Task: estimate the HSE06 result for a nearest-neighbor O_Se–Cl_Se pair in 2H-WSe2.
Answer: binding energy (positive if they attract) (Fermi level at the valence band's top) 0.11 eV, binding energy (positive if they attract) (Fermi level at mid-gap) 0.11 eV, binding energy (positive if they attract) (Fermi level at the conduction band's bottom) 0.21 eV and binding energy (positive if they attract) (between neutral defects) 0.21 eV

Task: estimate the HSE06 result for a nearest-neighbor Ta_Mo–Se_S pair in molybdenite (MoS2) (No. 194).
Answer: binding energy (positive if they attract) (Fermi level at the valence band's top) -0.06 eV, binding energy (positive if they attract) (Fermi level at mid-gap) -0.06 eV, binding energy (positive if they attract) (Fermi level at the conduction band's bottom) -0.06 eV and binding energy (positive if they attract) (between neutral defects) -0.06 eV